Computed values

| Crystal | Symmetry | Functional | Average hole effective mass (HSE06) [m_e] |
|---|---|---|---|
| ZnGa2SnN4 | I-4 | HSE06 with spin-orbit coupling where it matters, averaged at 300 K, over all directions | 0.94 |
| Au2 I6 Te1 | No. 15 | HSE06 with spin-orbit coupling where it matters, averaged at 300 K, over all directions | 1.87 |